Computed values

Crystal; Symmetry; Functional; Computed electronic band gap [eV]
Cd₃I₅; C2/m; DFT-HSE06; 2.71